First-principles data

According to r2SCAN meta-GGA, the La-Pd-In compound La3Pd4In2 (#12) has a distance between the nearest palladium and indium atoms of 2.75 angstrom, a Pd–Pd nearest-neighbor distance of 2.80 angstrom and a distance between the nearest lanthanum and palladium atoms of 2.93 angstrom. According to r2SCAN meta-GGA, the Ta-Ir compound TaIr2 (#141) has a modulus of rigidity (G) of 148 GPa, a modulus of elasticity in tension of 385 GPa, a ν of 0.30, a crystallographic density Dx of 20.6 g cm⁻³, a bulk modulus B of 324 GPa and a universal anisotropy of 0.18. At the r2SCAN meta-GGA level, HfTaNb6 (Amm2) shows a plasma frequency ωp of 5.95 eV, a root mean square (RMS) electron velocity on the Fermi surface of 4.27 ×10⁵ m/s, a ρλ of 6.71 ×10⁻¹⁶ Ω m², a minimum plasma energy ħω_p of 5.49 eV, a maximum plasma frequency of 6.52 eV and a resistivity scaling figure of merit ρλ for the best axis of 5.44 ×10⁻¹⁶ Ω m². According to DFT (PBEsol), LiBC (#187) has a min. optical phonon freq. at Γ (imag. as negative) of 348.6 cm⁻¹. At the PET-OMat-S+D3(BJ) (machine-learned potential) level, InAlP2 (P-4m2) shows a V/N of 22.7 A^3/atom. According to r2SCAN meta-GGA, calcium palladium copper arsenide (Ca2Pd4CuAs3) (#115) has an interband ε2 at 3 eV of 7.4 and an interband ε2 at 5 eV of 5.6. At the r2SCAN meta-GGA level, the (112) surface of Zr2Zn3Ga3 (Pmmm) shows a γ_surf of 1.62 J/m². At the DFT (PBEsol) level, In2AlGaPAs3 (#8) shows a min. optical phonon freq. at Γ (imag. as negative) of 64.57 cm⁻¹. At the r2SCAN+SOC level, p-type conduction in ordered SnSe0.5S1.5 (#8) (remark: The undoped crystal's own electrons and holes change the coefficient by 10 μV/K or more up to 10¹⁸ per cm³ at 900 K, and the second set's often at heavier doping and lower temperature too. Those values hang on the gap, and on giving electrons and holes the same relaxation time. r2SCAN usually makes a gap too narrow. HSE06 gives these bands a gap of 1.79 eV) shows a S at carrier concentration 1e+18 cm⁻³ and T = 300 K of 636 μV/K, a S at carrier concentration 1e+19 cm⁻³ and T = 300 K of 438 μV/K, a S at carrier concentration 1e+20 cm⁻³ and T = 300 K of 243 μV/K and a S at carrier concentration 1e+21 cm⁻³ and T = 300 K of 81 μV/K. At the r2SCAN+rVV10 level, GeSiSe3 (#162) (at 600 K) shows a median heat-carrier MFP of 16 nm, a median vg of heat-carrying phonons of 2.2 km/s and a median relaxation time of heat-carrying phonons of 7.4 ps. According to r2SCAN+U+rVV10, Mn(AsF6)2 (P-1) has an in-plane effective electron mass m*e,∥ of 0.83 m₀, a density of states effective mass for electrons of 0.85 m₀, an electron effective density of states (Nc) at room temperature of 2e+19 per cm³, a ΔE to next CB (same spin) of 0.87 eV, a density-of-states mass md* for holes of 22 m₀ and an effective density of states in the valence band at room temperature of 2.5e+21 per cm³. According to r2SCAN+U, cesium lithium cerium bromide (Cs3Li2CeBr8) (#164) has a magnetic moment of 0.07 Bohr magnetons per atom. According to r2SCAN meta-GGA, the Ba-Sr-Ga compound Ba3Sr2Ga2 (#12) has a modulus of rigidity (G) of 8.3 GPa, a modulus of elasticity in tension of 20.9 GPa, a ν of 0.27, a crystallographic density Dx of 3.85 g cm⁻³, a bulk modulus B of 14.9 GPa and a universal anisotropy of 0.61. According to CCSD(T) embedded in RPA+, Al migration by the interstitial mechanism in MoS2 (bulk 2H, charge +1) (remark: The program warned of gap_may_close; The program warned of embedding_orbital_count_uncertain and gap_may_close; this method missed its lab check) has an activation energy for migration in the (0 0 1) plane of 1.32 eV. At the G₀W₀@r2SCAN level, CaHg3As6O18Br2 (#1) shows a calculated smallest vertical QP gap minus fundamental QP gap (G₀W₀ without e–h interaction) of 0.07 eV. According to r2SCAN meta-GGA, Ba9Nb10O30 (P-1) has a plasma frequency ωp of 3.62 eV, a root mean square (RMS) electron velocity on the Fermi surface of 5.48 ×10⁵ m/s, a ρλ of 21.3 ×10⁻¹⁶ Ω m², a minimum plasma energy ħω_p of 3.49 eV, a maximum plasma frequency of 3.69 eV and a resistivity scaling figure of merit ρλ for the best axis of 20.7 ×10⁻¹⁶ Ω m². According to r2SCAN meta-GGA, Ba3Pt2Ga4 (C2/m) has a V/N of 26.5 A^3/atom. According to DFT (PBEsol), MgCdSi2As4 (#82) (+2.4% uniaxial strain along [110]) has a min. optical phonon freq. at Γ (imag. as negative) of 55.72 cm⁻¹. At the r2SCAN meta-GGA level, the (001) surface of NpAsS (P21/m) (ending in S over Np) shows a work function Φ of 4.58 eV. At the r2SCAN meta-GGA level, Ag2MgSiSe3S (#8) shows a powder d_eff of 6.44 pm/V, a largest nonlinear optical coefficient d with fundamental and second harmonic polarised in the same direction of 9.28 pm/V and a Miller δ of 0.052 pm/V. According to r2SCAN meta-GGA, the V-Pd-Pt compound VPd6Pt2 (#69) has a real part of the relative permittivity at 633 nm of -24 and an imaginary permittivity ε″ at 633 nm of 31. According to DFT (PBEsol), barium scandium tin oxide (Ba3ScSn2O9) (#164) has an E_form of -2.56 eV per atom. According to DFT (PBEsol), the (110) facet of Rh-Ni-Cu compound RhNi4Cu4 (#139) (10.7 Å film) has a N(E) within ~0.2 eV of EF of 1.390 states/eV per atom, a spin polarization P close to the Fermi level of -39.42 % and a maximum local spin moment of 0.541 μB. According to r2SCAN+rVV10 with HSE06 band edges, monoclinic ZrTe3(001) on top of triclinic Ca2V2O7(001) (remark: this method failed a lab check: a barrier's change between two metals on one substrate) has a ΦBn of 1.73 eV and a ΦBp of 2.78 eV.